Simulation summary

1. Rb$_{3}$YBr$_{6}$ (R3): r²SCAN0 ΔH$_{f}$ -2.17 eV atom⁻¹
2. CdBe(SCN)4 (P21): r2SCAN meta-GGA ΔH$_{f}$ -0.04 eV atom⁻¹
3. Sc$_{3}$OsAl$_{5}$ (P$\bar{6}$2m): r2SCAN meta-GGA ΔH$_{f}$ -0.53 eV atom⁻¹
4. LiTa$_{3}$C$_{4}$ (Pm$\bar{3}$m): r2SCAN meta-GGA ΔH$_{f}$ -0.32 eV atom⁻¹
5. CsFeO$_{2}$ (Fd$\bar{3}$m): DFT (PBE) ΔH$_{f}$ -1.48 eV atom⁻¹
6. YLaTaNbO$_{8}$ (P2): MACE-MPA-0 (machine-learned potential) ΔH$_{f}$ -3.34 eV atom⁻¹
7. CrCl$_{3}$ (P6$_{3}$/mcm): r²SCAN+rVV10 ΔH$_{f}$ -1.55 eV atom⁻¹; vs observed: CrCl3 (phase not stated): formation enthalpy -556.5 kJ/mol, or -1.442 eV/atom (298 K)
8. BrF$_{3}$ (P2$_{1}$2$_{1}$2$_{1}$): r²SCAN+rVV10 ΔH$_{f}$ -0.96 eV atom⁻¹
9. PtBe$_{2}$ (Fm$\bar{3}$m): r2SCAN meta-GGA ΔH$_{f}$ -0.31 eV atom⁻¹
10. RhBC3N3(CN) (Amm2): r2SCAN meta-GGA ΔH$_{f}$ 0.20 eV atom⁻¹
11. LaI$_{2}$ (Fm$\bar{3}$m): DFT (PBEsol) ΔH$_{f}$ -1.42 eV atom⁻¹
12. CaCAs$_{2}$ (R$\bar{3}$m): r2SCAN meta-GGA ΔH$_{f}$ 0.10 eV atom⁻¹
13. KSnO$_{2}$F (P4/mmm): r2SCAN meta-GGA ΔH$_{f}$ -2.12 eV atom⁻¹
14. zinc blende CoO (F$\bar{4}$3m): r²SCAN+rVV10 ΔH$_{f}$ -1.13 eV atom⁻¹; vs observed: CoO (Fm-3m): formation enthalpy -56.9 kcal/mol (298 K)
15. AgTiO$_{2}$F (Pnma): r2SCAN meta-GGA ΔH$_{f}$ -2.38 eV atom⁻¹
16. UWO$_{6}$ (R$\bar{3}$): HSE06+D3 ΔH$_{f}$ -2.50 eV atom⁻¹